At the r2SCAN level, the (10-11) face of CsO8P2Sb (P-3) (outermost layer a half-occupied layer of Cs, subsurface O, from the bulk band edges) shows a surface IP of 7.71 eV.